DFT results

According to r2SCAN meta-GGA, Hf<sub>5</sub>TaN<sub>6</sub> (C2/m) has a plasma frequency of 6.95 eV, a rms Fermi velocity of 8.19 ×10⁵ m/s, a resistivity times mean free path of 8.94 ×10⁻¹⁶ Ω m², a lowest plasma frequency of 6.73 eV, a highest plasma frequency of 7.32 eV and a resistivity times mean free path along best axis of 8.38 ×10⁻¹⁶ Ω m².

According to r2SCAN with the coupling to phonons, YPdGa2 (Cmcm) has a Sommerfeld coefficient γ in r2SCAN of 4.80 mJ/(mol K²).

According to r2SCAN+U+rVV10, Sr4CuMn2O9 (P1) has a shear modulus of 66 GPa and a Young's modulus of 167 GPa.

According to HSE06 hybrid DFT, Cu4Sn2S5 (R-3m) has a theoretical band gap of 0.0 eV.

According to PET-OMat-S (machine-learned potential), Pb<sub>4</sub>SSe<sub>2</sub>Te (R3m) (+1.5% biaxial strain parallel to (11-20)) has a volume of 31 Å³ per atom.

At the r2SCAN shifted to the HSE06 gap level, Ag5In2F12 (C2/m) shows a theoretical onset above band gap of 0.01 eV, an onset of direct absorption at 10 per μm of 2.08 eV, a direct absorption at 589 nm of 13 per μm and an efficiency of an ideal solar cell 0.5 μm thick by direct absorption of 26.4 %.

At the revM11 level, CsRbSe (P4<sub>2</sub>/mmc) shows a theoretical band gap of 5.8 eV.

At the r2SCAN+rVV10 level, ScOCl (Pmmn) shows an energy above hull of 18 meV/atom, a cohesive energy of 6.12 eV/atom and a density of 2.90 g/cm³.

According to r2SCAN meta-GGA, Zr3TaN4 (Pm-3m) has a density of 9.10 g/cm³, an energy above competing phases of 120 meV/atom, a cohesive energy of 7.19 eV/atom and a states at Fermi level of 0.36 per eV per atom.

At the r2SCAN+rVV10 shifted to the HSE06 gap level, K<sub>2</sub>HgSnI<sub>4</sub> (C2/m) shows a theoretical onset above band gap of 0.29 eV, an onset of direct absorption at 10 per μm of 3.52 eV, a direct absorption at 589 nm of 0.00 per μm and an efficiency of an ideal solar cell 0.5 μm thick by direct absorption of 5.8 %.

According to HSE06 hybrid DFT, an aluminum atom occupying a silicon lattice site in 4H-SiC has a net spin moment (charge 0) of 1 μB and a net spin moment (charge -1) of 0 μB.

At the r2SCAN+U level, LaNiB<sub>3</sub>O<sub>7</sub> (Cmme) shows a net magnetic moment of 0.0 μB per atom.

According to r2SCAN meta-GGA, a (111) slab of Ca<sub>3</sub>AlO (Pm-3m) (Ca<sub>3</sub>Al-terminated, with O beneath) has a work function of 3.6 eV.

At the r2SCAN + spin-orbit coupling level, Li<sub>2</sub>AgCl<sub>3</sub> (Fdd2) shows a valence spin splitting of 7 meV, a valence spin splitting coefficient α of 0.10 eV Å and a conduction spin splitting of 0.00 meV.

At the HSE06 + spin-orbit coupling level, electrons in YCu2ScO4 (P-3m1) shows a Seebeck coefficient at 900 K (doping 1e+18 per cm³) of -722 μV/K, a Seebeck coefficient at 900 K (doping 1e+19 per cm³) of -524 μV/K, a Seebeck coefficient at 900 K (doping 1e+20 per cm³) of -327 μV/K and a Seebeck coefficient at 900 K (doping 1e+21 per cm³) of -144 μV/K.

At the r2SCAN+rVV10 level, C13H14Cl2N4OZn (P2/c) shows a theoretical band gap of 3.6 eV.

At the HSE06 hybrid DFT level, Cs<sub>2</sub>GeCl<sub>6</sub> (Fm-3m) shows an electronic permittivity of 2.84, a refractive index of 1.69, a birefringence of 0.000, a reflectance below the gap of 0.065 and an electronic polarisability of 23.7 Å³ per formula unit. In the lab, it shows a refractive index of 1.68 (I1_1, at 589 nm).

At the r2SCAN meta-GGA level, FrSeF<sub>6</sub> (R-3m) shows an energy above hull of 29 meV/atom, a density of 4.48 g/cm³ and a formation energy with spin-orbit coupling of -2.069 eV/atom.

According to r2SCAN+rVV10, the monoclinic AlWO<sub>4</sub>(20-1)/cubic ZnSe(110) interface has a work of separation of 0.289 J/m², a shortest distance across of 2.10 Å and an interface dipole of -0.128 eV.

At the r2SCAN + spin-orbit coupling level, C<sub>3</sub>H<sub>3</sub>CuN<sub>2</sub> (P2<sub>1</sub>/c) shows a valence spin splitting of 0.00 meV, a valence spin splitting coefficient α of 0.00 eV Å, a conduction spin splitting of 0.00 meV and a conduction spin splitting coefficient α of 0.00 eV Å.

At the r2SCAN with HSE06 band edges level, an aluminum atom occupying a hafnium lattice site in Ba<sub>2</sub>HfTiO<sub>6</sub> (P4mm) shows a unpaired electrons (charge +1) of 0.00, a unpaired electrons (charge 0) of 1 and a unpaired electrons (charge -1) of 0.00.

At the r2SCAN meta-GGA level, ZrVSb (I4/mmm) shows a bulk modulus of 116 GPa.

According to r2SCAN meta-GGA, Zr<sub>3</sub>Co<sub>2</sub>Zn<sub>9</sub> (Immm) has a states at the Fermi level of 0.49 per eV per atom.

At the r2SCAN meta-GGA level, Os<sub>2</sub>TaAl (Fm-3m) shows a density of 16.49 g/cm³, an energy above competing phases of -185 meV/atom, a cohesive energy of 7.60 eV/atom and a states at Fermi level of 0.03 per eV per atom.